When the (010) surface of Pd7In3 [C2/m] (8.2 Å film) is calculated with r2SCAN+SOC, the E_vac − EF is 4.49 eV.

When the Al4ZnNi (101) surface [I4_1/amd, no. 141] (spin-unpolarized) is calculated with r²SCAN, the E_vac − EF is 4.41 eV.

When the (210) surface of A15 Ti3Ir [Pm-3n] is calculated with PBEsol, the E_vac − EF is 4.03 eV.

We ran r²SCAN on the InPd2Pr2 (110) surface [P4/mbm, no. 127] (outermost layer a half layer of In, subsurface Pr) and found that its E_vac − EF is 3.58 eV.

We ran r2SCAN+rVV10 on the CsCl-type lead monoselenide (211) surface (outermost layer PbSe, subsurface PbSe) and found that its E_vac − EF is 5.10 eV.

When the Pd2CsSb2 (001) surface [C2/m, no. 12] is calculated with r²SCAN, the E_vac − EF is 1.21 eV.

When the GaCo3 (100) surface [I4/mmm, no. 139] (7.2 Å thick film) is calculated with r2SCAN+rVV10, the E_vac − EF is 4.45 eV.

When the AuAgS2 (010) surface [C2/m, no. 12] (7.2 Å thick film) is calculated with HSE06, the E_vac − EF is 4.63 eV.

We ran r²SCAN on the GaNiTb (210) surface [Pnma, no. 62] (spin-unpolarized) and found that its E_vac − EF is 3.47 eV.

We ran PBEsol on the RhNbZr2 (110) surface [P4/mmm, no. 123] (9.3 Å thick film) and found that its E_vac − EF is 4.00 eV.

When the (0001) surface of Sc2Hf2Zr [R-3m] (13.0 Å film) is calculated with HSE06, the E_vac − EF is 4.38 eV.

We ran r²SCAN on the Sn4Ir3 (011) surface [Pnma, no. 62] and found that its E_vac − EF is 4.45 eV.